Computed values

crystal & symmetry & functional & remark & result \\
\hline
barium bismuth indium sulfide Ba$_2$BiInS$_5$ & Cmc2$_1$ & PBE & - & cell volume (Z = 4) 1012 Å³; volume per atom 28.10 Å³ \\
KCaSiH3Br2 & Pna21 & HSE06 & - & volume of the conventional unit cell (32 atoms) 761.3 Å³; volume per atom 23.79 Å³ \\
K$_2$Cd$_2$SSe$_2$ & C2/m & OFR2 & - & conventional cell volume 402.6 Å³; number of formula units Z 2 \\
Na2LiNpI6 & R3 & r2SCAN+U & - & volume of the unit cell (hexagonal axes) 1155 Å³; number of formula units Z 3 \\
beta-Si$_3$N$_4$ & - & PBEsol & - & unit cell volume 146.7 Å³; number of formula units Z 2; volume per atom 10.48 Å³ \\
Hg$_2$Zn$_2$STe$_3$ & Cm & r2SCAN+D4 & - & unit cell volume 465.6 Å³; number of formula units Z 2 \\
hafnium niobium tin carbide HfNbSnC & P$\bar{3}$m1 & rVV10 & - & cell volume 136.6 Å³; number of atoms in the cell 8 \\
magnesium indium gallium oxide MgIn$_3$Ga$_2$O$_8$ & Imm2 & r2SCAN-L & - & unit cell volume (Z = 2) 348.1 Å³ \\
Sn3Ge3S2Se2Te2 & Cm & MACE-MPA-0 (machine-learned potential) & - & unit cell volume (Z = 2) 649.5 Å³ \\
La3FeO & Pm-3m & PBEsol & - & unit cell volume (5 atoms) 118.9 Å³ \\
silver fluoride Ag$_3$F$_5$ & C2/m & r2SCAN & - & unit cell volume (Z = 4) 476.5 Å³ \\
lanthanum molybdenum oxide La$_2$MoO$_6$ & I$\bar{4}$2m & PET-OMAD-S (machine-learned potential) & - & cell volume (18 atoms) 303.3 Å³; volume per atom 16.85 Å³ \\
Ag-Bi compound AgBi & P6$_3$/mmc & r2SCAN+rVV10 & - & unit cell volume (4 atoms) 100.6 Å³; volume per atom 25.15 Å³ \\
Y-Pd compound YPd & Cmcm & rev-vdW-DF2 & - & unit cell volume 175.9 Å³; number of formula units Z 4 \\
Mg$_2$SnSiAs$_4$ & I$\bar{4}$ & SevenNet-0 (machine-learned potential) & - & unit cell volume 420.8 Å³; number of atoms in the cell 16; volume per atom 26.30 Å³ \\
K2PbPBr & Cmmm, no. 65 & PBE & doubtful: the k-mesh, or the interpolation on it, may be too coarse & unit cell volume 367.6 Å³; number of atoms in the cell 10 \\
yttrium copper oxide YCu$_2$O$_4$ & I4$_1$/a & r2SCAN & - & cell volume (Z = 4) 303.8 Å³ \\
strontium nickel ruthenium silicide SrNiRuSi$_2$ & F222 & r2SCAN & - & volume of the unit cell 350.2 Å³; number of formula units Z 4; volume per atom 17.51 Å³ \\
magnesium sulfide MgS$_2$ & Pa$\bar{3}$ & PBEsol & - & unit cell volume 223.4 Å³; number of atoms in the cell 12 \\
L12 ZrRh$_3$ & Pm$\bar{3}$m & PBE+D3 & - & cell volume (Z = 1) 59.96 Å³ \\
magnesium selenide MgSe & R3m & PBEsol & - & conventional cell volume (hexagonal axes) 470.9 Å³; number of atoms in the cell 18 \\
ZnO & F-43m & r2SCAN & - & unit cell volume (Z = 4) 94.92 Å³ \\
MgH(BH$_4$) & P2$_1$ & r2SCAN & - & unit cell volume (Z = 2) 126.6 Å³; volume per atom 9.040 Å³ \\
Lu$_4$S$_5$O$_3$ & Cm & r2SCAN+D4 & - & unit cell volume (Z = 2) 447.4 Å³ \\
tungsten titanium germanide WTiGe$_2$ & Pmm2 & PET-MAD-S 1.6 (machine-learned potential) & - & unit-cell volume (4 atoms) 62.64 Å³ \\
lithium barium telluride Li$_2$BaTe$_2$ & I4/mmm & MACE-MPA-0 (machine-learned potential) & - & unit cell volume 289.4 Å³; number of atoms in the cell 10; volume per atom 28.94 Å³ \\
magnesium lanthanum titanium oxide MgLa$_2$TiO$_6$ & C2/m & PBEsol & - & unit-cell volume 239.4 Å³; number of formula units Z 2 \\
ruthenium molybdenum telluride RuMo$_2$Te$_4$ & P1 & r2SCAN+rVV10 & - & conventional cell volume 353.2 Å³; number of formula units Z 2 \\
AlW3Mo4 & P2 & PET-MAD-S 1.6 (machine-learned potential) & - & unit cell volume (8 atoms) 125.6 Å³ \\
AlP$_3$N$_4$ & Pmm2 & PBE+D3(BJ) & - & volume of the conventional unit cell (Z = 1) 90.54 Å³ \\
BeBrCl & Ima2 & PBE+D3(BJ) & - & volume of the conventional unit cell (Z = 4) 293.9 Å³; volume per atom 24.49 Å³ \\
barium tantalum fluoride (BaTaF7) & Pa-3, no. 205 & r2SCAN0 & - & unit cell volume 962.6 Å³; number of formula units Z 8; volume per atom 13.37 Å³ \\